Computed values

MgNb2O4 (space group Pbcm), (011) facet, terminated by half a plane of Nb, with 2 O beneath / r2SCAN / surface energy 2.0 J/m2
cubic rubidium lead fluoride, negative charge carriers (e⁻) / HSE06+SOC / Seebeck coefficient at 900 K (doping 1e+18 per cm³) -532 μV/K / Seebeck coefficient at 900 K (doping 1e+19 per cm³) -336 μV/K / Seebeck coefficient at 900 K (doping 1e+20 per cm³) -158 μV/K
double perovskite Cs2NaFeCl6 (space group Fm-3m) / r2SCAN+U+rVV10 / electron density of states mass 12 m_e / effective density of conduction states at 300 K 9.8e+20 per cm³ / distance to the next conduction band of its spin 0.00 eV / hole mass 2.5 m_e / hole density of states mass 4.5 m_e / effective density of valence states at 300 K 2.4e+20 per cm³
Cc Cu2SnS3(010) on P-4m2 HgCdTe2(100) [zincblende (110)] / r2SCAN+rVV10 / work of separation 0.45 J/m² / shortest distance across 2.52 Å / interface dipole 0.46 eV
SrCo2NiF8 (space group P2/m) / SOGGA (remark: not the ground state; doubtful: it includes the strain energy of another functional's geometry) / formation energy -2.1 eV/atom
Ta2W5Mo (space group Pbam) / r2SCAN / width of hyperbolic range 0.00 eV / mean interband ε2 from 800 to 2500 nm 31
Mg3NbPt4 (space group P4/mmm) / r2SCAN / plasma frequency 5.77 eV / rms Fermi velocity 7.50 ×10⁵ m/s / resistivity times mean free path 12.1 ×10⁻¹⁶ Ω m² / lowest plasma frequency 5.45 eV / highest plasma frequency 5.93 eV / resistivity times mean free path along best axis 11.8 ×10⁻¹⁶ Ω m²
P-3m1 MgI2(01-11) on R-3m RbSmSe2(10-14), fit 4 / r2SCAN+rVV10 / work of separation 0.349 J/m² / shortest distance across 2.65 Å / interface dipole 0.888 eV
TiNb2C3 (space group C2/m) / r2SCAN / interband ε2 (0.5 eV) 42 / interband ε2 (0.75 eV) 17 / interband ε2 (1 eV) 9.7 / interband ε2 (1.25 eV) 7.9 / interband ε2 (1.5 eV) 8.2 / interband ε2 (2 eV) 9.4
BaCuF4 (space group Cmc2_1) / r2SCAN and HSE06 (remark: signs depend on the cell's orientation) / piezoelectric strain coefficient (d15) 1.0 pC/N / piezoelectric strain coefficient (d24) 22.8 pC/N / piezoelectric strain coefficient (d31) 2.4 pC/N / piezoelectric strain coefficient (d32) 1.7 pC/N / piezoelectric strain coefficient (d33) -6.9 pC/N
Rb3Hg2Br5Cl2 (space group I4/mmm) / r2SCAN+rVV10 / distance to the next valence band 0.00 eV
TiTaN (space group Pnma) / r2SCAN / resistivity times mean free path along worst axis 29.9 ×10⁻¹⁶ Ω m²